| crystal | space group | functional | thin-film extinction coefficient (k) at λ = 365 nm | refractive index n of the film at 365 nm |
|---|---|---|---|---|
| Cu2HgO4 | C2/m | r²SCAN with the gap of HSE06, with independent particles | 0.87 | 3.11 |
| Hf2Pt2InSb | I-42d | r²SCAN with the gap of HSE06, with independent particles | 2.87 | 3.83 |
| La6Ir2O | P21/c | r²SCAN, with independent particles | 2.32 | 2.37 |
| Zr2Fe3Ge | P63/mmc | r²SCAN, with independent particles | 2.75 | 2.45 |